Simulation summary

tetragonal PtRh<sub>2</sub>Ti (P4/mmm, No. 123) | r2SCAN meta-GGA | ε″ (interband, 3 eV) 30 | ε″ (interband, 5 eV) 6.4
PrTe2Se (Cmcm) | r2SCAN+rVV10 | ε″ (interband, 0.5 eV) 12 | ε″ (interband, 0.75 eV) 21 | ε″ (interband, 1 eV) 7.4 | ε″ (interband, 1.25 eV) 3.9 | ε″ (interband, 1.5 eV) 2.5 | ε″ (interband, 2 eV) 1.7
trigonal CuSbF<sub>6</sub> (copper(I) hexafluoroantimonate) (P-31c, No. 163) | r2SCAN meta-GGA | ε″ (interband, 3 eV) 0.00 | ε″ (interband, 5 eV) 0.49
Sc5Ge2Bi2 (Cmce) | r2SCAN meta-GGA | ε″ (interband, 3 eV) 13 | ε″ (interband, 5 eV) 10